When Zn₅Cu [P4/mmm, no. 123] is calculated with hybrid DFT (HSE06), the calculated band gap Eg is 0.00 eV.
We ran r²SCAN+SOC on Y2FeAu [P4/mmm] and found that its density of electronic states g(E) within roughly 0.4 eV on either side of the Fermi level is 0.935 states/eV per atom and its largest magnitude of the atomic orbital moment μL is 0.045 μ_B.